DFT results

TaVMn [Imma]; r2SCAN+rVV10; highest magnetic moment on any atom: 1.85 μB; magnetisation μ_0M: 0.00 T; absolute DOS spin polarization at E_F: 0.00 %; energy gain of the FM state over the most stable alternative spin configuration: -13.3 meV per magnetic atom
LaPd2 [Pnma], no spin; DFT-r2SCAN; mean atomic volume: 21 A^3/atom
Ti2Fe2Co2InGa [P-4m2]; DFT-r2SCAN; magnetic moment per atom: 0.0 μB per atom
P2S7 [P21/c], H_i defect; r2SCAN+rVV10 with HSE06 band edges; (+/-) CTL above the VBM: 1.48 eV; (+/-) CTL below the CBM: 1.48 eV